Simulation summary

We ran r2SCAN on AgInS2 (space group Fd-3m) and found that its unit cell volume is 1272 Å³, its number of atoms in the cell is 64 and its volume per atom is 19.88 Å³.